Simulation summary

GaS/BiTeBr van der Waals heterostructure; HSE06 with r2SCAN's spin-orbit shift; computed upper sheet's gap 3.30 eV
LaOBr/Bi2Se3 van der Waals heterostructure; HSE06 with r2SCAN's spin-orbit shift; computed upper sheet's gap 5.54 eV